Formula, Space group, System, Theory, Remark, Result, measured
Ga11N11HF, #31, -, HSE06+D3, -, calculated energy gap 3.48 eV, -
non-crystalline Si21.1Al20.2O31.1N27.6, -, -, r2SCAN+rVV10, a learned potential made the glass, material density 2.973 g/cm3; modulus of elasticity in tension 180.168 GPa; avg. CN of cations 4.193; average nearest-neighbor bond length 1.777 Å; formation energy E_f -2.118 eV/atom, -
NbSnBi, #70, -, r²SCAN, -, Fermi-level DOS including spin-orbit effects 0.41 per eV per atom, -
Cs2URu3O12, #166, -, r²SCAN, -, D(E_F) 0.22 per eV per atom, -
pyrite-type MgTe2, Pa-3, -, r2SCAN with spin–orbit coupling, -, intrinsic electrical conductivity divided by the relaxation time at 900 K 0.0037 ×10¹⁸ per Ω m s, -
Ba4Pd2CuZn, #187, -, r2SCAN+rVV10, "metallic, and in good metals electrons carry most of the heat", "B/G 2.65; longitudinal elastic wave velocity (v_l) 2.38 km/s; transverse sound velocity 1.19 km/s; v_m 1.34 km/s; Θ_D 120 K; κ_L,min 0.24 W/m-K", -
diamond cubic Si, Fd-3m, Sn on Si's site next to interstitial Cu, HSE, shallow levels aren't counted, maximum stable charge 1 e; min. stable charge state 0 e, -
CaSn2O2(PO4)2, #70, -, r²SCAN, -, P–O nearest-neighbor distance 1.54 Å; Sn–O nearest-neighbor distance 1.91 Å; Ca–O nearest-neighbor distance 2.43 Å, -
cubic magnesium germanide, -, -, revPBE, -, second-order elastic constant C33 104 GPa; second-order elastic constant C44 40.1 GPa; second-order elastic constant C66 40.1 GPa, "C44 47 GPa (single crystal, 298 K, adiabatic)"
Sr2MgH6, #164, V_Mg, r2SCAN with HSE06 band edges, further charges may be stable, ε(2+/0) − E_v 1.52 eV; E_c − ε(2+/0) 2.20 eV; ε(0/2-) − E_v 2.29 eV; E_c − ε(0/2-) 1.43 eV, -
(101)-oriented MgAlSi surface, #62, "top layer MgSi, then Mg", r²SCAN, -, directionally averaged tensile surface stress 1.8 N/m, -
ordered Mg0.75Zn0.25O, #47, -, r²SCAN, -, electron–LO-phonon coupling constant α_e 1.64; polaronic binding energy of a conduction electron 135 meV; effective mass of the electron polaron 0.46 m₀; hole polaron coupling constant (Froehlich alpha) 3.75; polaron binding energy for holes 317 meV; effective mass of the hole polaron 4.4 m₀, -